DFT results

| formula | symmetry | functional | result |
|---|---|---|---|
| V6MoCr5 | No. 65 | DFT (r2SCAN) | product of resistivity and electron mean free path along the least favourable axis 8.88 ×10⁻¹⁶ Ω m²; transport spin polarisation -11 % |
| Y8RuAl3 | P63mc | DFT (r2SCAN) | product of resistivity and electron mean free path along the least favourable axis 45.2 ×10⁻¹⁶ Ω m² |
| Ta2Pt9In | P4/mmm | DFT (r2SCAN) | product of resistivity and electron mean free path along the least favourable axis 48.6 ×10⁻¹⁶ Ω m² |
| BaGaSn3 | No. 107 | DFT (r2SCAN) | product of resistivity and electron mean free path along the least favourable axis 132 ×10⁻¹⁶ Ω m² |
| Zr2V4Zn3N3 | C2/c | DFT (r2SCAN) | product of resistivity and electron mean free path along the least favourable axis 32.1 ×10⁻¹⁶ Ω m² |
| Ta6Rh5Pt | No. 71 | DFT (r2SCAN) | product of resistivity and electron mean free path along the least favourable axis 7.86 ×10⁻¹⁶ Ω m² |
| Sc4SbTe3 | No. 65 | r2SCAN+rVV10 | product of resistivity and electron mean free path along the least favourable axis 18.6 ×10⁻¹⁶ Ω m² |
| YIrPdGe2 | No. 119 | DFT (r2SCAN) | product of resistivity and electron mean free path along the least favourable axis 21.0 ×10⁻¹⁶ Ω m² |
| Sc3Hf2Zr3 | No. 71 | DFT (r2SCAN) | product of resistivity and electron mean free path along the least favourable axis 13.7 ×10⁻¹⁶ Ω m² |
| Ba2GaSb2 | No. 72 | r2SCAN+rVV10 | product of resistivity and electron mean free path along the least favourable axis 104 ×10⁻¹⁶ Ω m² |
| Hf2NiCu3In2 | No. 156 | DFT (r2SCAN) | product of resistivity and electron mean free path along the least favourable axis 34.9 ×10⁻¹⁶ Ω m² |
| Hf3Co2 | No. 12 | DFT (r2SCAN) | product of resistivity and electron mean free path along the least favourable axis 34.8 ×10⁻¹⁶ Ω m²; transport spin polarisation 8 % |
| Ta2AuZn | No. 35 | DFT (r2SCAN) | product of resistivity and electron mean free path along the least favourable axis 16.9 ×10⁻¹⁶ Ω m² |
| ordered Ba0.375Sr0.5Ca0.125 | No. 71 | DFT (r2SCAN) | product of resistivity and electron mean free path along the least favourable axis 90.3 ×10⁻¹⁶ Ω m² |
| Sc6Ge2SbS3 | No. 12 | DFT (r2SCAN) | product of resistivity and electron mean free path along the least favourable axis 37.0 ×10⁻¹⁶ Ω m² |
| Hf2CoNi | No. 123 | DFT (r2SCAN) | product of resistivity and electron mean free path along the least favourable axis 15.7 ×10⁻¹⁶ Ω m² |